First-principles data

Task: estimate the HSE result for CdNbO3F [P21/m].
Answer: calculated bandgap 5.33 eV

Task: estimate the r²SCAN+rVV10 shifted to the HSE06 gap result for CsCaAs [P4/nmm].
Answer: calculated absorption threshold measured from the band-gap energy 0.26 eV, energy at which direct absorption first reaches 10 per micrometre 2.91 eV, α_direct at λ = 589 nm 0.00 per μm and ideal solar cell efficiency for a 0.5 μm thick absorber with direct absorption only 9.9 %

Q: What does r²SCAN with HSE06 band edges give for Fe at the vanadium position in tetragonal zircon bismuth vanadate [I41/amd] (remark: further charges may be stable)?
A: The number of unpaired electrons (q = +2) is 1, the number of unpaired electrons (q = +1) is 2, the number of unpaired electrons (q = -2) is 5 and the number of unpaired electrons (q = -3) is 4.

Task: estimate the r²SCAN shifted to the HSE06 gap result for bismuth trifluoride [P63/mmc].
Answer: no(589 nm) 1.90 and refractive index for 589 nm light polarised parallel to the c-axis 1.93
Experiment gives BiF3 (phase not stated) a refractive index of 1.64 (at 10000 nm) and a refractive index of 1.74 (at 589 nm).

Task: estimate the r²SCAN result for Ta5Nb6W [Immm].
Answer: real part of the dielectric function at 633 nm -1.4 and ε2 at 633 nm 14

Q: What does r²SCAN give for a (001)-oriented tetragonal dimanganese antimonide surface?
A: The WF is 3.83 eV.

Task: estimate the r²SCAN result for the Ti-Nb-Pd compound Ti4Nb3Pd [Pmmm].
Answer: Fermi-level DOS projected onto Ti 3d orbitals (per eV per Ti atom) 1.26, Fermi-level DOS projected onto Nb 4d orbitals (per eV per Nb atom) 1.24 and Fermi-level DOS projected onto Pd 4d orbitals (per eV per Pd atom) 0.21

Task: estimate the PBEsol+DMFT result for TiWMoCo [Imm2] (+0.5% uniaxial strain along [010]).
Answer: maximum long-time d-shell magnetic moment in the paramagnetic phase 0.488 μ_B, instantaneous d-shell moment (maximum over sites) 1.729 μ_B and mass enhancement m*/m 1.435

Task: estimate the SCAN0 result for the potassium zinc antimonide KZnSb [P-6m2].
Answer: calculated bandgap 1.84 eV

Task: estimate the LDA result for the scandium thallium telluride ScTlTe3 [Cmc21].
Answer: density of states within about 0.2 eV of the Fermi energy 0.145 states/eV per atom

Q: What does r²SCAN give for the sodium copper titanium selenide Na2Cu2TiSe4 [C2/m]?
A: The magnitude of CQ(Cu) is 4.52 MHz, the highest nuclear quadrupole resonance frequency of copper is 2.27 MHz, the EFG tensor eigenvalue Vzz for Ti is -1.73 ×10²¹ V/m², the η of the EFG at Ti is 0.67, the magnitude of CQ(Ti) is 10.3 MHz and the highest nuclear quadrupole resonance frequency of titanium is 2.11 MHz.

Q: What does r²SCAN+rVV10 give for the cesium nickel selenide Cs2Ni3Se4 [Fmmm]?
A: The r.m.s. amplitude of vibration of selenium parallel to the a axis at 298 K is 0.111 Å, the rms displacement of Se along the b axis at 298 K is 0.109 Å and the rms displacement of Se along c at 298 K is 0.123 Å.